- TiCa2SiO6 (space group P21/c): r2SCAN unit cell volume 202.4 Å³, number of atoms in the cell 20, volume per atom 10.12 Å³
- WC-type tungsten mononitride: PBE unit cell volume (Z = 1) 20.70 Å³
- Sn5Ge2Si5 (space group Pmm2): PBEsol unit cell volume 312.9 Å³, number of formula units Z 1
- CdPb4SeTe4 (space group I4/mmm): SCAN unit cell volume (Z = 2) 651.0 Å³, volume per atom 32.55 Å³
- FeIr2Mg3 intermetallic (space group P4/mmm): LDA (remark: not the ground state) unit cell volume 86.01 Å³, number of formula units Z 1
- Nb2F (niobium fluoride) (space group Fmmm): PBE unit cell volume (12 atoms) 195.8 Å³, volume per atom 16.31 Å³
- LaPtSn3 intermetallic (space group I4mm): rev-vdW-DF2 unit cell volume 268.7 Å³, number of atoms in the cell 10
- beryllium chloride (space group P42/nmc): r²SCAN+rVV10 unit cell volume (6 atoms) 115.8 Å³
- Lu4SbSe3 (space group I4/mmm): MACE-MPA-0 (machine-learned potential) unit cell volume (Z = 2) 382.7 Å³
- bcc silver: rSCAN unit cell volume (2 atoms) 34.73 Å³
- Ta4Nb2C5 (tantalum niobium carbide) (space group C2/m): r2SCAN unit cell volume 264.9 Å³, number of atoms in the cell 22
- NbHf3C2N2 (space group Cmmm): r2SCAN unit cell volume 188.4 Å³, number of atoms in the cell 16